L21 ScNi₂Al, wavelength: 633, thickness: 10 by PBEsol, from the optical spectrum → free-carrier plasma energy 5.37 eV
Sc₃Co₂Ga₉ (Immm, #71) by r²SCAN, from the optical spectrum → free-carrier plasma energy 2.11 eV
Hf5N4 (P-3m1) by r²SCAN, from the optical spectrum → free-carrier plasma energy 4.82 eV
CrTiVTe₄ (Cm, #8), wavelength: 633, thickness: 10 by r²SCAN, from the optical spectrum → free-carrier plasma energy 0.96 eV